| Crystal | Symmetry | Method | Remark | Result |
|---|---|---|---|---|
| RbCO2N5 | Cc | r2SCAN | signs depend on the cell's orientation | Pockels coefficient r53 0.79 pm/V; Pockels coefficient r62 -0.61 pm/V; Pockels coefficient r33 0.47 pm/V; Pockels coefficient r13 -0.24 pm/V |
| Sr2YAlS5 | Cmc21 | r2SCAN | signs depend on the cell's orientation | Pockels coefficient r23 -1.33 pm/V; Pockels coefficient r42 -1.22 pm/V; Pockels coefficient r33 -0.81 pm/V; Pockels coefficient r51 0.48 pm/V; Pockels coefficient r13 0.44 pm/V |
| C2H6KN4O4P | Fdd2 | r2SCAN and r2SCAN+rVV10 | signs depend on the cell's orientation | Pockels coefficient r42 1.51 pm/V; Pockels coefficient r13 -1.43 pm/V; Pockels coefficient r51 -1.26 pm/V; Pockels coefficient r23 0.68 pm/V; Pockels coefficient r33 -0.07 pm/V |
| Hf3SnO8 | P2 | r2SCAN | signs depend on the cell's orientation | Pockels coefficient r41 -0.20 pm/V; Pockels coefficient r52 -0.12 pm/V |
| BaGa2GeSe6 | P1 | r2SCAN and r2SCAN+rVV10 | signs depend on the cell's orientation | Pockels coefficient r31 0.82 pm/V; Pockels coefficient r53 0.63 pm/V; Pockels coefficient r41 0.61 pm/V; Pockels coefficient r52 0.44 pm/V; Pockels coefficient r63 0.36 pm/V; Pockels coefficient r13 -0.23 pm/V |
| B2AsP | I-42d | r2SCAN | signs depend on the cell's orientation | Pockels coefficient r63 -0.44 pm/V; Pockels coefficient r41 -0.43 pm/V |
| Y2In2SeS3 | P3m1 | r2SCAN and r2SCAN+rVV10 | signs depend on the cell's orientation | Pockels coefficient r33 -7.36 pm/V; Pockels coefficient r22 -0.52 pm/V; Pockels coefficient r13 0.32 pm/V; Pockels coefficient r51 -0.14 pm/V |
| MoO3 | Pc | r2SCAN and r2SCAN+rVV10 | signs depend on the cell's orientation | Pockels coefficient r42 31.2 pm/V; Pockels coefficient r62 -30.0 pm/V; Pockels coefficient r33 22.4 pm/V; Pockels coefficient r53 -19.1 pm/V; Pockels coefficient r23 18.1 pm/V; Pockels coefficient r13 9.29 pm/V |
| CuAlSiSe4 | I-4 | r2SCAN | signs depend on the cell's orientation | Pockels coefficient r41 2.45 pm/V; Pockels coefficient r63 1.98 pm/V; Pockels coefficient r51 -1.50 pm/V; Pockels coefficient r13 -1.45 pm/V |
| Cu2CdGeS4 (copper cadmium germanium sulfide) | I-42m | r2SCAN | signs depend on the cell's orientation | Pockels coefficient r41 4.02 pm/V; Pockels coefficient r63 3.27 pm/V |
| KLaP4O12 (potassium lanthanum tetraphosphate) | P2_1 | r2SCAN | signs depend on the cell's orientation | Pockels coefficient r32 1.14 pm/V; Pockels coefficient r43 0.98 pm/V; Pockels coefficient r12 0.25 pm/V; Pockels coefficient r22 0.24 pm/V; Pockels coefficient r41 -0.08 pm/V; Pockels coefficient r63 0.03 pm/V |
| Ca4SmO(BO3)3 | Cm | r2SCAN | signs depend on the cell's orientation | Pockels coefficient r42 -1.73 pm/V; Pockels coefficient r62 -1.27 pm/V; Pockels coefficient r31 1.16 pm/V; Pockels coefficient r33 1.11 pm/V; Pockels coefficient r21 -1.10 pm/V; Pockels coefficient r53 0.93 pm/V |
| AgMg2AlTe4 | I-42m | r2SCAN and r2SCAN+rVV10 | signs depend on the cell's orientation | Pockels coefficient r63 2.28 pm/V; Pockels coefficient r41 2.24 pm/V |
| Ca4Ti4GeSi3O20 | P1 | r2SCAN | signs depend on the cell's orientation | Pockels coefficient r43 -0.35 pm/V; Pockels coefficient r63 -0.25 pm/V; Pockels coefficient r23 -0.12 pm/V; Pockels coefficient r52 0.12 pm/V; Pockels coefficient r53 0.11 pm/V; Pockels coefficient r13 -0.08 pm/V |
| ordered Hf0.5Ti0.5O2 | P1 | r2SCAN | signs depend on the cell's orientation | Pockels coefficient r22 4.00 pm/V; Pockels coefficient r43 1.68 pm/V; Pockels coefficient r32 1.55 pm/V; Pockels coefficient r61 1.54 pm/V; Pockels coefficient r12 1.53 pm/V; Pockels coefficient r11 1.30 pm/V |
| HfAuIn | F-43m | r2SCAN | signs depend on the cell's orientation | Pockels coefficient r41 1.97 pm/V |
| Cu3TaSe3S | R3m | r2SCAN | signs depend on the cell's orientation | Pockels coefficient r22 -0.77 pm/V; Pockels coefficient r33 0.75 pm/V; Pockels coefficient r51 -0.27 pm/V; Pockels coefficient r13 -0.19 pm/V |
| ordered AgIn0.5Ga0.5S2 | I-4 | r2SCAN | signs depend on the cell's orientation | Pockels coefficient r41 -3.28 pm/V; Pockels coefficient r63 -3.18 pm/V; Pockels coefficient r51 1.15 pm/V; Pockels coefficient r13 1.05 pm/V |
| AsOF | P21 | r2SCAN and r2SCAN+rVV10 | signs depend on the cell's orientation | Pockels coefficient r52 1.05 pm/V; Pockels coefficient r63 0.93 pm/V; Pockels coefficient r12 0.91 pm/V; Pockels coefficient r43 -0.72 pm/V; Pockels coefficient r41 0.66 pm/V; Pockels coefficient r22 -0.46 pm/V |
| ordered Ba1.5Sr0.5MgSi2O7 | Cm | r2SCAN | signs depend on the cell's orientation | Pockels coefficient r11 0.43 pm/V; Pockels coefficient r42 0.37 pm/V; Pockels coefficient r21 -0.32 pm/V; Pockels coefficient r51 -0.28 pm/V; Pockels coefficient r23 0.26 pm/V; Pockels coefficient r62 -0.17 pm/V |
| high-temperature barium metasilicate | - | r2SCAN | signs depend on the cell's orientation | Pockels coefficient r63 -1.35 pm/V; Pockels coefficient r41 -0.27 pm/V; Pockels coefficient r52 -0.05 pm/V |
| Pb3ZrTi2O9 | Cm | r2SCAN | signs depend on the cell's orientation | Pockels coefficient r23 9.20 pm/V; Pockels coefficient r51 -8.24 pm/V; Pockels coefficient r21 5.11 pm/V; Pockels coefficient r31 -1.63 pm/V |
| KTbP4O12 | P2_1 | r2SCAN | signs depend on the cell's orientation | Pockels coefficient r43 -0.73 pm/V; Pockels coefficient r32 -0.59 pm/V; Pockels coefficient r22 -0.37 pm/V; Pockels coefficient r41 0.16 pm/V; Pockels coefficient r12 -0.15 pm/V; Pockels coefficient r52 0.09 pm/V |
| ZnGa2Te2Se2 | P1 | r2SCAN and r2SCAN+rVV10 | signs depend on the cell's orientation | Pockels coefficient r63 4.21 pm/V; Pockels coefficient r52 4.20 pm/V; Pockels coefficient r41 4.13 pm/V; Pockels coefficient r43 1.27 pm/V; Pockels coefficient r32 1.03 pm/V; Pockels coefficient r22 0.97 pm/V |